DFT (r2SCAN) run on Cu₂HgS₃SiTe in #8 finished: vibrational entropy (50 K) = 48.0 J/(mol K), vibrational entropy (100 K) = 111.2 J/(mol K), vibrational entropy (200 K) = 210.4 J/(mol K), vibrational entropy (298 K) = 280.0 J/(mol K), vibrational entropy (600 K) = 412.8 J/(mol K), vibrational entropy (1000 K) = 512.8 J/(mol K)
DFT (r2SCAN) run on strontium orthogermanate (Sr2GeO4) in #14 finished: vibrational entropy (50 K) = 14.0 J/(mol K), vibrational entropy (100 K) = 49.7 J/(mol K), vibrational entropy (200 K) = 117.6 J/(mol K), vibrational entropy (298 K) = 169.4 J/(mol K), vibrational entropy (600 K) = 276.5 J/(mol K), vibrational entropy (1000 K) = 361.9 J/(mol K)
PBEsol+DMFT run on Co₂Pt₃ in #139 finished: electronic heat capacity coefficient γ = 84.40 mJ/(mol K²)
DFT (r2SCAN) run on ordered RuGa₀.₅Al₀.₅ in #123 finished: energy above hull = 1 meV/atom, cohesive energy = 5.28 eV/atom, states at Fermi level = 0.80 per eV per atom, unenhanced Sommerfeld coefficient = 3.78 mJ/(mol K²), density = 9.28 g/cm³
r²SCAN, harmonic run on aluminium sulphide (Al2S3) in #167 finished: ratio of the lowest phonon gap's upper edge to its lower (1 if there is no gap) by r2SCAN = 1, zero-point energy by r2SCAN = 51.8 meV per atom, vibrational entropy at 298 K by r2SCAN = 106.0 J/(mol K); vs experiment: Al2S3 (P61): standard entropy = 116.9 J/(mol K) (single crystal, 298 K)
DFT (r2SCAN) run on Cu2MgSnS4 in I-42m finished: isochoric heat capacity (50 K) = 54.4 J/(mol K), isochoric heat capacity (100 K) = 107.2 J/(mol K), isochoric heat capacity (200 K) = 162.4 J/(mol K), isochoric heat capacity (298 K) = 180.8 J/(mol K), isochoric heat capacity (600 K) = 194.4 J/(mol K), isochoric heat capacity (1000 K) = 197.6 J/(mol K)
PBEsol+DMFT run on AlCo₈ in #139 finished: electronic heat capacity coefficient γ = 134.73 mJ/(mol K²)
r²SCAN+rVV10 run on Al₂SeTe₂ in #44 finished: vibrational entropy (50 K) = 29.0 J/(mol K), vibrational entropy (100 K) = 71.0 J/(mol K), vibrational entropy (200 K) = 133.5 J/(mol K), vibrational entropy (298 K) = 177.5 J/(mol K), vibrational entropy (600 K) = 260.5 J/(mol K), vibrational entropy (1000 K) = 323.5 J/(mol K)
DFT (r2SCAN) run on Ba₅GePt₂ in #140 finished: energy above hull = 36 meV/atom, cohesive energy = 3.88 eV/atom, states at Fermi level = 0.71 per eV per atom, unenhanced Sommerfeld coefficient = 13.44 mJ/(mol K²), density = 6.81 g/cm³, formation energy with spin-orbit coupling = -0.676 eV/atom
PBEsol+DMFT run on Hf₂Pd in #140 finished: electronic heat capacity coefficient γ = 5.091 mJ/(mol K²)
PBEsol+DMFT run on Ta4Nb5 in P-3m1 finished: electronic heat capacity coefficient γ = 32.238 mJ/(mol K²)
r²SCAN+rVV10 run on amorphous Ge29Sb20Te51 (remark: a learned potential made the glass) finished: vibrational entropy at 300 K = 5.68 k_B per atom, zero-point energy = 19.5 meV/atom